DFT results

γ-N$_{3}$Nb$_{4}$, Nb 3d core electrons, reference: niobium, in space group 229
functional: DFT-r2SCAN
binding energy from the Fermi level: 203.82 eV
binding energy shift: 1.52 eV
initial state part of the shift: 1.52 eV
screening part of the shift: 0.01 eV

cubic AlCoMn$_{2}$ in #216, Co 2p core electrons, reference: CoTe2, in space group 164
functional: DFT-r2SCAN
binding energy from the Fermi level: 778.47 eV
binding energy shift: 0.41 eV
initial state part of the shift: 0.57 eV
screening part of the shift: -0.16 eV

tetragonal Hf$_{5}$Si$_{4}$ in #92, Si 2p core electrons, reference: silicon, in space group 227
functional: DFT-r2SCAN
binding energy from the Fermi level: 98.26 eV
binding energy shift: -0.53 eV
initial state part of the shift: -0.26 eV
screening part of the shift: -0.27 eV

tetragonal P$_{2}$Rh$_{2}$Sr in #139, Rh 3d core electrons, reference: rhodium, in space group 225
functional: DFT-r2SCAN
binding energy from the Fermi level: 307.83 eV
binding energy shift: 0.63 eV
initial state part of the shift: 0.53 eV
screening part of the shift: 0.10 eV

orthorhombic LaPt in #63, Pt 4f core electrons, reference: platinum, in space group 225
functional: DFT-r2SCAN
binding energy from the Fermi level: 71.73 eV
binding energy shift: 0.66 eV
initial state part of the shift: -0.07 eV
screening part of the shift: 0.72 eV

tetragonal Si$_{3}$Sr$_{5}$ in #140, Si 2p3/2 core electrons
functional: DFT-HSE06
binding energy from the Fermi level: 97.85 eV

hexagonal Ge$_{3}$WY in #194, Ge 3d core electrons, reference: germanium, in space group 227
functional: DFT-r2SCAN
binding energy from the Fermi level: 29.23 eV
binding energy shift: -0.13 eV
initial state part of the shift: 0.20 eV
screening part of the shift: -0.33 eV